Calculated properties

r²SCAN predicts that a selenium substitutional on oxygen in melt-quenched amorphous hafnium-oxygen (33.3 at.% Hf and 66.7 at.% O) (averaged over sites, EF = E_VBM, μ referenced to trigonal Se and molecular O2) (remark: the same calculation in HSE06 failed its lab check; a learned potential made the glass) has a formation energy of the defect with charge +2 of 1.51 eV, a formation energy of the defect with charge +1 of 3.66 eV, a formation energy of the defect with charge 0 of 4.88 eV and a formation energy of the defect with charge -1 of 8.94 eV.
r²SCAN gives Pd2Se3 (space group R-3c, rhombohedral) an average Bader volume of Pd of 16.4 Å3 and an average Bader volume of Se of 23.1 Å3.
r²SCAN gives CaCuN (space group P42/mmc) (at 600 K) a κL of 5.0 W/(m·K), a kL (no isotope scattering) of 5.1 W/(m·K), a lattice thermal conductivity at a grain size of 100 nm of 4.4 W/(m·K), a phonon thermal diffusivity Dph of 1.9 mm²/s, an isochoric heat capacity per unit volume of 2.60 MJ/(m³ K) and a specific-heat-weighted anharmonic phonon linewidth in percent of frequency of 4.0.
HSE predicts that BaSr3F8 (space group Pm-3m, cubic) has an electronic contribution to the dielectric constant of 2.13, a refractive index (RI) of 1.46, an optical anisotropy Δn of 0.000, a reflectivity below the band gap of 0.035 and an electronic contribution to the polarizability of 13.4 Å³ per formula unit.
r²SCAN+rVV10 predicts that C6H9Br2IN2 (space group P-1) has an avg. Bader charge (C) of 0.26 e, an avg. Bader charge (H) of 0.21 e, an avg. Bader charge (N) of -1.32 e, an avg. Bader charge (I) of 0.16 e and an avg. Bader charge (Br) of -0.47 e.
r²SCAN gives Pd3Ag5 (space group Cmmm, orthorhombic) a compression modulus of 130 GPa.
PET-OMat-S (machine-learned potential) gives In7P2As2Sb3 (space group R3m) (-2.4% uniaxial strain along [0001]) a frequency of the lowest Γ-point optical mode (negative values denote imaginary frequencies) of 17.93 cm-1.
r²SCAN gives La3Ni4Zn2 (space group C2/m, monoclinic) a Ni–Zn nearest-neighbor distance of 2.44 angstrom and a La–Ni nearest-neighbor distance of 2.75 angstrom.
r²SCAN+SOC predicts that K3Ir2O6 (space group R-3, rhombohedral) (remark: doubtful) has a computed max. energy gap near EF of 0.289 eV.
r²SCAN predicts that Ba3SrF8 (space group I4/mmm, tetragonal) has an electron band mass of 0.59 m_e.
r²SCAN predicts that Zr2Ti2CoIrSi4 (space group C222, orthorhombic) has a frequency of the lowest Γ-point optical mode (negative values denote imaginary frequencies) of 95.25 cm-1.
r²SCAN gives a (001)-oriented Eu3Pd4As4 surface (space group Pmmm, orthorhombic) (a half layer of Eu termination above As) an outward shift δz of outer Eu atoms with respect to mid-slab of -0.30 angstrom.